formula	space group	case	theory	oxygen adsorption energy calculated with the HSE06 hybrid functional [eV]	sulfur adsorption energy calculated with the HSE06 hybrid functional [eV]	oxygen adsorption energy minus sulfur adsorption energy with the HSE06 hybrid functional [eV]
Sm2Te	R-3m	(0001) surface	the study of adsorption in HSE06 (starting from r2SCAN's structures)	-3.63	-4.33	0.705